DFT results

## sodium nickel gold oxide (Na2NiAuO4) [P2/c, monoclinic]
r2SCAN+rVV10 results
unit cell volume (Z = 2): 193.9 Å³

## NaLaHfZrO6 [Cm, monoclinic]
SevenNet-0 (machine-learned potential) results
cell volume V: 273.8 Å³
number of formula units Z: 2

## intermetallic Fe7Ni2 [P-3m1, trigonal]
EAM (force field) results
unit cell volume: 105.2 Å³
number of atoms in the cell: 9

## indium aluminum phosphide (In3AlP4) [Amm2, orthorhombic]
GGA-PBE results
volume of the conventional unit cell: 398.8 Å³
number of formula units Z: 2
volume per atom: 24.93 Å³

## Ta4GaTe4S4 [F-43m, cubic]
GGA-PBEsol results
volume of the conventional unit cell (Z = 4): 1255 Å³

## platinum aluminum germanide (Pt5AlGe) [P4/mmm, tetragonal]
GGA-PBEsol results
volume of the unit cell: 107.5 Å³
number of atoms in the cell: 7
volume per atom: 15.36 Å³

## W8Pt [I4/mmm]
SevenNet-l3i5 (machine-learned potential) results
cell volume (18 atoms): 293.1 Å³
volume per atom: 16.28 Å³

## Li2HPSe4 [P1, triclinic]
r²SCAN results
cell volume: 175.4 Å³
number of formula units Z: 1

## WC-type ZrS
HISS results
conventional cell volume (Z = 1): 35.03 Å³

## SbSeCl [R3m, rhombohedral]
vdW-DF results
unit-cell volume (hexagonal axes): 291.5 Å³
number of atoms in the cell: 9

## MgZn4SSe4 [R3m, rhombohedral]
PET-OMat-S (machine-learned potential) results
cell volume (hexagonal axes): 706.5 Å³
number of formula units Z: 3
volume per atom: 23.55 Å³

## tungsten telluride (WTe2) [P-6m2, hexagonal]
r2SCAN+rVV10 results
cell volume V: 238.9 Å³
number of atoms in the cell: 9
volume per atom: 26.55 Å³

## lithium strontium aluminum nitride (LiSrAl3N4) [P-1, triclinic]
BEEF-vdW results
conventional cell volume (36 atoms): 423.4 Å³

## MgCd5S4Se2 [Cm]
GGA-PBEsol results
unit-cell volume: 610.9 Å³
number of formula units Z: 2

## ordered BaSn0.5Ge0.5O3 [P4/mmm, tetragonal]
r2SCAN+rVV10 results
cell volume (10 atoms): 129.6 Å³

## intermetallic LiMg2Sn [Fm-3m, cubic]
r²SCAN results
volume of the conventional unit cell: 341.8 Å³
number of formula units Z: 4

## intermetallic IrCuAl [Imma, orthorhombic]
PET-OMAD-S (machine-learned potential) results
conventional cell volume (Z = 4): 154.2 Å³

## Mn2FeO4 [I41/amd]
r2SCAN+U results
unit cell volume: 309.4 Å³
number of atoms in the cell: 28

## barium titanium tin oxide (Ba2TiSnO6) [P4mm, tetragonal]
LDA results
unit cell volume (10 atoms): 129.8 Å³

## NiPd5 [C2/m]
r²SCAN results
unit-cell volume: 172.9 Å³
number of atoms in the cell: 12

## ordered In0.5Ga0.5P0.5As0.5 [P3m1, trigonal]
GGA-PBE results
volume of the unit cell: 100.3 Å³
number of atoms in the cell: 4
volume per atom: 25.08 Å³

## gadolinium gold silicide (GdAuSi) [P-6m2, hexagonal]
r²SCAN results
unit cell volume (3 atoms): 63.75 Å³

## rubidium lead platinum oxide (Rb2Pb2Pt2O7) [P-1, triclinic]
HSE results
cell volume (Z = 2): 444.6 Å³

## titanium zirconium germanide (TiZrGe) [P4/nmm, tetragonal]
GGA-PBEsol results
unit cell volume: 107.6 Å³
number of formula units Z: 2